Compound  Space group  Case  Functional  Result
PdPt7  Fm-3m  (110) surface  r2SCAN  surface formation energy 1.92 J/m2
Gd4Ga2O9  P21/c  -  r2SCAN  vibrational Helmholtz energy A_vib at 50 K 59 meV atom⁻¹; vibrational Helmholtz energy A_vib at 100 K 57 meV atom⁻¹; vibrational Helmholtz energy A_vib at 200 K 45 meV atom⁻¹; vibrational Helmholtz energy A_vib at 298 K 26 meV atom⁻¹; vibrational Helmholtz energy A_vib at 600 K -71 meV atom⁻¹; vibrational Helmholtz energy A_vib at 1000 K -257 meV atom⁻¹
VCrAs₂  Pmc2₁, no. 26  -  r2SCAN  ΔEf -0.53 eV/atom
Ba4Pu3MoO12  Im-3m  -  r2SCAN  electron effective mass m* 1.00 m0
ordered Hf₀.₇₅Ti₀.₂₅As  P3m1, no. 156  -  r2SCAN  spectral width of the indefinite-permittivity range 0.00 eV; absorptive part ε2 of the interband dielectric function averaged from 800 to 2500 nm 37
Mg4TeSe2S  P-4m2  S vacancy  r2SCAN+rVV10 with HSE06 band edges  N_unpaired (q = +2) 0.00; N_unpaired (q = +1) 1; N_unpaired (q = 0) 0.00
Zr₂Rh₅Pt  Pbam, no. 55  -  r2SCAN  resistivity × MFP, worst axis 10.5 ×10⁻¹⁶ Ω m²
Zr₂SnS₆  P-3m1, no. 164  -  r2SCAN+rVV10  calculated direct gap Eg^dir 1.88 eV